{"formula": "a-Ge–As–Te–S (18 at.% Ge, 5 at.% As, 40 at.% Te and 37 at.% S)", "xc": "r²SCAN+rVV10", "remark": "a learned potential made the glass; the alloy has partly unmixed; its conductivities tend to be high", "Cahill-Pohl minimum thermal conductivity at 300 K [W/(m K)]": 0.27, "Cahill-Pohl minimum thermal conductivity at high temperature [W/(m K)]": 0.27, "longitudinal speed of sound [km/s]": 2.32, "transverse speed of sound [km/s]": 1.26}